Calculated properties

[Boltzmann equation in r2SCAN+U] NiGe(BO3)2 (space group R-3, #148), temperature: 300 (remark: without scattering by spins): average κ_lat (r2SCAN+U, 300 K) = 21.4 W/m·K, lowest directional κL at room temperature (r2SCAN+U, phonon BTE) = 17.15 W/m·K, lattice thermal conductivity anisotropy κ_max/κ_min at room temperature (r2SCAN+U, BTE) = 1.38